Computed values

Within r²SCAN+rVV10, 1L MoSSe (Se side down) on a TaN(100) electrode is found to have a sheet-to-surface distance of 2.787 Å, a work function Φ of the contact of 3.121 eV and a vacuum level shift on adding the 2D layer of 1.687 eV. NbCrPd14 in P4/mmm was studied in r2SCAN meta-GGA, where its average Bader volume of Nb equals 12.3 Å^3, its average Bader volume of Cr equals 10.5 Å^3 and its average Bader volume of Pd equals 15.5 Å^3. Within r2SCAN meta-GGA, antimony-121 Mössbauer spectra of Zr2CSb in R-3m is found to have a δ(Sb) relative to InSb of 0.20 mm/s, a nuclear quadrupole coupling constant of antimony of 9.43 mm/s, a Sb-site V_zz of -21.5 ×10²¹ V/m² and a η of the EFG at Sb of 0.00. wurtzite LiI was studied in r²SCAN + SOC, where its energy separation of the spin-split valence bands equals 0.00 meV and its spin splitting of the conduction band equals 0.00 meV. Within r2SCAN meta-GGA, Y2NbRuSi2 in P-4m2 is found to have a largest spin magnetic moment in an atom-centered sphere of 0.16 μ_B. V2Mo3Cr in Cmmm was studied in r2SCAN meta-GGA, where its formation energy per atom equals 0.0 eV per atom. Within r2SCAN meta-GGA, V2RhC in R-3m is found to have a D(E_F) of 0.83 per eV per atom. V2O3F3 in P1 was studied in r²SCAN+U, where its m_h* along b equals 21 mₑ. Within r2SCAN meta-GGA, La9Co2In3 in P-3m1 is found to have a Co-site V_zz of -0.22 ×10²¹ V/m², a η of the EFG at Co of 0.00, a modulus of the cobalt nuclear quadrupole coupling e²Qq/h of 2.19 MHz and a highest pure quadrupole resonance frequency of cobalt of 0.470 MHz. Within r2SCAN meta-GGA, AlB2-type YbB2 is found to have a D_calc of 9.32 g/cm3, an energy relative to the most stable decomposition products of 16 meV/atom, a cohesive energy of the solid of 5.30 eV per atom and a DOS(E_F) of 1.57 per eV per atom. In experiments on it, the density is 9.47 g/cm³ (hexagonal, theoretical (X-ray) density). O vacancy in β-Zn2P2O7 in C2/m (site 8j at 0.22 0.15 0.22) was studied in DD-RSH-CAM (remark: further charges may be stable), where its E(+2/0) - E_VBM equals 4.81 eV and its E_CBM - E(+2/0) equals 3.44 eV. Within r²SCAN + SOC, holes in Ca5(BO3)3F in Cm is found to have a Seebeck coefficient S at T = 900 K and doping concentration 1e+18 cm⁻³ of 791 uV/K, a Seebeck coefficient S at T = 900 K and doping concentration 1e+19 cm⁻³ of 593 uV/K, a Seebeck coefficient S at T = 900 K and doping concentration 1e+20 cm⁻³ of 394 uV/K and a Seebeck coefficient S at T = 900 K and doping concentration 1e+21 cm⁻³ of 194 uV/K. Within r2SCAN meta-GGA, CaFe6Ge6 in Immm is found to have a magnetic moment per atom of 0.0 Bohr magnetons per atom. Within r²SCAN with HSE06 band edges, Li_Zn in ordered Cd0.8Zn0.2S in R3m is found to have an E(+1/0) - E_VBM of 0.16 eV, an E_CBM - E(+1/0) of 2.04 eV, an E(0/−1) - E_VBM of 0.35 eV and an E_CBM - E(0/−1) of 1.84 eV. KAlF4 in P21/m was studied in r2SCAN meta-GGA, where its calculated VBM–CBM gap equals 8.0 eV. MnRh3Ge2 in P63/mmc was studied in r2SCAN meta-GGA, where its Mn-site V_zz equals -0.92 ×10²¹ V/m², its η of the EFG at Mn equals 0.00, its modulus of the manganese nuclear quadrupole coupling e²Qq/h equals 7.34 MHz, its highest pure quadrupole resonance frequency of manganese equals 2.20 MHz, its Ge-site V_zz equals 9.21 ×10²¹ V/m² and its η of the EFG at Ge equals 0.00. Al_Si in GeSiS3 in P21/c (at the defect's most favorable μ limit) was studied in r²SCAN+rVV10 with HSE06 band edges (remark: further charges may be stable), where its formation energy E_f of the defect with charge 0 for a Fermi level at the top of the valence band equals 0.87 eV and its formation energy E_f of the defect with charge -1 for a Fermi level at the top of the valence band equals 1.51 eV. Th7Ir3 in P63mc was studied in r2SCAN meta-GGA, where its thorium 6d density of states at the Fermi energy per eV per thorium atom equals 0.91, its thorium 5f density of states at the Fermi energy per eV per thorium atom equals 0.31 and its iridium 5d density of states at the Fermi energy per eV per iridium atom equals 0.26. CrSnVO6 in P42nm (at 300 K) was studied in r²SCAN+U, where its lattice thermal conductivity along the a axis within a single 100 nm grain equals 5.6 W m⁻¹ K⁻¹, its single-grain lattice thermal conductivity κ_l (b axis, 100 nm grain) equals 5.6 W m⁻¹ K⁻¹ and its intragranular κ_lat along the c axis (grain size 100 nm) equals 5.1 W m⁻¹ K⁻¹. Within HSE06 hybrid DFT, Ni5AuSe8 in F-43m is found to have a magnitude of the largest Ni magnetic moment within atomic spheres of 1.30 μ_B, a magnitude of the largest Au magnetic moment within atomic spheres of 0.15 μ_B and a magnitude of the largest Se magnetic moment within atomic spheres of 0.14 μ_B. FeCo2 in I4/mmm was studied in r2SCAN meta-GGA, where its color coordinate L* equals 83, its redness (a*) equals -2, its yellowness (b*) equals 3 and its chroma (C*_ab) equals 4. Pt2CoAl3 in P4/mmm was studied in PET-OMat-S (machine-learned potential), where its formation energy per atom equals -0.8 eV per atom. Within GGA-PBEsol, FeSn2 in I4/mcm is found to have an intrinsic resistivity at 300 K of 35 μΩ-cm. Within r2SCAN meta-GGA, CuSnBi in P63mc (at 4 GPa) is found to have an atomic volume of 23 Å3/atom.